Computed values

[r2SCAN] RuNi3Si2 in Pmc21, orthorhombic: shear modulus = 85.1 GPa, Young's modulus = 228 GPa, Poisson ratio = 0.34, density = 8.07 g/cm³, hydrostatic bulk modulus = 233 GPa, universal anisotropy index = 0.49
[HSE06] PrC6N9 in Cmcm (remark: 4f levels left out): calculated least direct gap = 4.87 eV
[HSE06+SOC] NbPtGa in F-43m, electrons: Seebeck coefficient at 900 K (doping 1e+18 per cm³) = -517 μV/K, Seebeck coefficient at 900 K (doping 1e+19 per cm³) = -386 μV/K, Seebeck coefficient at 900 K (doping 1e+20 per cm³) = -205 μV/K, Seebeck coefficient at 900 K (doping 1e+21 per cm³) = -99 μV/K
[r²SCAN with HSE06 band edges] V3IrO9 in C2/c, monoclinic, cobalt-for-iridium substitution (Co(Ir)), in the growth that favours it most: formation energy with Fermi level in mid gap = 0.20 eV
[r2SCAN] Mg3NiPt2 in Cmmm: states at the Fermi level = 0.23 per eV per atom
[r2SCAN] SrPt in Cmcm: shear modulus = 25.5 GPa, Young's modulus = 66.3 GPa, Poisson ratio = 0.30, density = 8.88 g/cm³, hydrostatic bulk modulus = 53.6 GPa, universal anisotropy index = 0.26
[TASK] CdAt2 in R-3m, rhombohedral, two-dimensional (2D) nanosheet, 2 layers: surface ionization energy = 6.13 eV
[r2SCAN] SnPdTm in Pnma, orthorhombic: interband ε2 (3 eV) = 9.6, interband ε2 (5 eV) = 8.8
[r2SCAN] Zn2Ir5GeB2 in P4/mbm, tetragonal: states at the Fermi level = 0.12 per eV per atom
[r²SCAN+U+rVV10 shifted to the HSE06 gap] VZnRbCl6 in C2, monoclinic: refractive index at long wavelengths = 1.73, electronic permittivity = 3.00, refractive index at 589 nm = 1.77, birefringence at long wavelengths = 0.033, birefringence at 589 nm = 0.040, Abbe number = 28
[PET-OMat-S (machine-learned potential)] K2Rb2SeS in Pmn21, orthorhombic, +1% biaxial strain in the (010) plane, other dimensions held: energy relative to the unstrained cell = 0.917 meV/atom, mean in-plane stress, positive in tension = 0.400 GPa
[SOGGA] CaCuBi in P63/mmc: volume = 23.7 Å³/atom